## orthorhombic cobalt rhodium oxide CoRh<sub>2</sub>O<sub>4</sub> (Imma, orthorhombic)
r2SCAN, with a whole hole results
cross-section at the first peak of the O K edge with a whole hole: 1.407 Mb
first peak of the O K edge with a whole hole: 531.5 eV
first inflection of the O K edge with a whole hole: 530.2 eV
tallest peak of the O K edge with a whole hole: 531.5 eV